r²SCAN gives Mo3WN2 in Pmm2 (+2% uniaxial strain along [001]) a DOS near E_F (about ±0.2 eV) of 0.365 states/eV per atom, a strain-induced change in total energy of 6.886 meV/atom and a uniaxial tensile stress (negative in compression) of 9.162 GPa.

HSE06 predicts that B2 C1 Ir2 La1 in I4/mmm has a DOS near E_F (about ±0.2 eV) of 0.304 states/eV per atom.

r²SCAN+D3(BJ) predicts that the (110) surface of MgW4Ir5 in P4/mmm (7.9 Å film) has a DOS near E_F (about ±0.2 eV) of 0.830 states/eV per atom.

HSE06 predicts that Ba4 In1 Zn1 in P4/mmm (remark: doubtful) has a DOS near E_F (about ±0.2 eV) of 0.557 states/eV per atom.